Calculated properties

Calculations on CdO$_{3}$Si (space group No. 148) with PBEsol yield a volume of the unit cell (hexagonal axes, Z = 6) of 312.5 Å³. With PBE, we obtain for zinc blende InP a volume of the unit cell of 211.6 Å³, a number of atoms in the cell of 8 and a volume per atom of 26.45 Å³. With SevenNet-l3i5 (machine-learned potential), we obtain for As$_{2}$GeS$_{2}$Te$_{2}$ (space group No. 44) a volume of the unit cell of 392.6 Å³, a number of formula units Z of 2 and a volume per atom of 28.04 Å³. With r2SCAN, we obtain for Ir$_{12}$Zn$_{12}$B (iridium zinc boride) (space group No. 8) a volume of the unit cell of 1370 Å³ and a number of formula units Z of 4.